DFT results

- CsSb4O6Cl (P6/mmm, No. 191): r²SCAN+rVV10 shifted to the HSE06 gap refractive index extrapolated to infinite wavelength 1.92, optical dielectric constant 3.68, refractive index at 589 nm 1.98, birefringence Δn at long wavelengths 0.127, birefringence value (Δn) at λ = 589 nm 0.149, Vd 21
- Ta2Fe6B (I4/mmm, No. 139): r2SCAN meta-GGA volume per atom 12 Å^3/atom